Simulation summary

formula  space group  theory  result
Ba6MgAl2  Immm  DFT-r2SCAN  mean Bader basin volume (Ba) 41.6 Å³; mean Bader basin volume (Mg) 70.5 Å³; mean Bader basin volume (Al) 47.7 Å³
SrMgPdSn2  P4/nmm  DFT-r2SCAN  mean Bader basin volume (Sr) 20.6 Å³; mean Bader basin volume (Mg) 8.6 Å³; mean Bader basin volume (Pd) 24.9 Å³; mean Bader basin volume (Sn) 36.4 Å³
Zr2Pd3Cu2  C2/m  DFT-r2SCAN  mean Bader basin volume (Zr) 13.3 Å³; mean Bader basin volume (Pd) 17.9 Å³; mean Bader basin volume (Cu) 15.0 Å³
C15H21NO2  P-1  r2SCAN+rVV10  mean Bader basin volume (C) 9.0 Å³; mean Bader basin volume (H) 6.3 Å³; mean Bader basin volume (O) 15.6 Å³; mean Bader basin volume (N) 11.5 Å³
Sc2Rh6C  Fm-3m  DFT-r2SCAN  mean Bader basin volume (Sc) 9.6 Å³; mean Bader basin volume (Rh) 16.5 Å³; mean Bader basin volume (C) 6.9 Å³
C15 TaV2  -  DFT-r2SCAN  mean Bader basin volume (Ta) 18.1 Å³; mean Bader basin volume (V) 13.3 Å³
SrLa4P5  Immm  r2SCAN+rVV10  mean Bader basin volume (Sr) 19.2 Å³; mean Bader basin volume (La) 22.5 Å³; mean Bader basin volume (P) 34.1 Å³
Ta5Nb2Ni6  R-3m  DFT-r2SCAN  mean Bader basin volume (Ta) 15.4 Å³; mean Bader basin volume (Nb) 15.0 Å³; mean Bader basin volume (Ni) 13.1 Å³
FrYS4  P4/nbm  r2SCAN+rVV10  mean Bader basin volume (Fr) 40.4 Å³; mean Bader basin volume (Y) 14.2 Å³; mean Bader basin volume (S) 24.9 Å³
Ca2MgGa3Al4  P-4m2  DFT-r2SCAN  mean Bader basin volume (Ca) 15.0 Å³; mean Bader basin volume (Mg) 7.0 Å³; mean Bader basin volume (Ga) 31.6 Å³; mean Bader basin volume (Al) 18.6 Å³
Tl3Al7S12  P21  DFT-r2SCAN  mean Bader basin volume (Tl) 34.0 Å³; mean Bader basin volume (Al) 5.2 Å³; mean Bader basin volume (S) 33.9 Å³
Li6CoOF6  C2/m  r2SCAN+U  mean Bader basin volume (Li) 2.8 Å³; mean Bader basin volume (Co) 8.8 Å³; mean Bader basin volume (O) 12.0 Å³; mean Bader basin volume (F) 13.3 Å³
Ti3GaB4  Pmmm  DFT-r2SCAN  mean Bader basin volume (Ti) 9.1 Å³; mean Bader basin volume (Ga) 16.7 Å³; mean Bader basin volume (B) 9.3 Å³
Sc5Ru4Ga  P4/mmm  DFT-r2SCAN  mean Bader basin volume (Sc) 10.3 Å³; mean Bader basin volume (Ru) 23.2 Å³; mean Bader basin volume (Ga) 23.4 Å³
Sr2Ag3In4Sn  P-4m2  DFT-r2SCAN  mean Bader basin volume (Sr) 21.3 Å³; mean Bader basin volume (Ag) 26.4 Å³; mean Bader basin volume (In) 27.1 Å³; mean Bader basin volume (Sn) 30.1 Å³
C14H13N3O3S  P21  r2SCAN+rVV10  mean Bader basin volume (C) 10.5 Å³; mean Bader basin volume (H) 5.3 Å³; mean Bader basin volume (O) 17.4 Å³; mean Bader basin volume (N) 15.8 Å³; mean Bader basin volume (S) 5.5 Å³
Rb3Dy2TmO6  C2/m  DFT-r2SCAN  mean Bader basin volume (Rb) 22.6 Å³; mean Bader basin volume (Dy) 13.9 Å³; mean Bader basin volume (Tm) 12.7 Å³; mean Bader basin volume (O) 15.6 Å³
Y11In6Si4  I4/mmm  DFT-r2SCAN  mean Bader basin volume (Y) 17.7 Å³; mean Bader basin volume (In) 33.7 Å³; mean Bader basin volume (Si) 34.7 Å³
Y6Sn2SbSe3  C2/m  r2SCAN+rVV10  mean Bader basin volume (Y) 16.7 Å³; mean Bader basin volume (Sn) 40.4 Å³; mean Bader basin volume (Sb) 40.2 Å³; mean Bader basin volume (Se) 33.9 Å³
CdPtF6  R-3  DFT-r2SCAN  mean Bader basin volume (Cd) 14.3 Å³; mean Bader basin volume (Pt) 12.1 Å³; mean Bader basin volume (F) 14.0 Å³
SrMgCuGe2  I-4m2  DFT-r2SCAN  mean Bader basin volume (Sr) 18.9 Å³; mean Bader basin volume (Mg) 6.5 Å³; mean Bader basin volume (Cu) 18.9 Å³; mean Bader basin volume (Ge) 29.3 Å³
Na3CuSb3  C2/m  r2SCAN+rVV10  mean Bader basin volume (Na) 10.0 Å³; mean Bader basin volume (Cu) 19.8 Å³; mean Bader basin volume (Sb) 42.9 Å³
Rb2SrGeCl6  P21/c  r2SCAN+rVV10  mean Bader basin volume (Rb) 28.4 Å³; mean Bader basin volume (Sr) 18.4 Å³; mean Bader basin volume (Ge) 16.2 Å³; mean Bader basin volume (Cl) 34.9 Å³
Nb2Ru5CuB2  P4/mbm  DFT-r2SCAN  mean Bader basin volume (Nb) 12.6 Å³; mean Bader basin volume (Ru) 15.2 Å³; mean Bader basin volume (Cu) 11.1 Å³; mean Bader basin volume (B) 7.1 Å³